Computed values

Ag8In3Sb (R3m) by PET-MAD-S 1.6 (machine-learned potential) (remark: without LO-TO splitting) -> highest-frequency Γ mode without LO–TO splitting 227 1/cm
MnRh3V2 (Cmmm) by r2SCAN -> PDOS(EF) of vanadium 3d orbitals per eV per atom of V 0.88, PDOS(EF) of manganese 3d orbitals per eV per atom of Mn 0.42, PDOS(EF) of rhodium 4d orbitals per eV per atom of Rh 0.37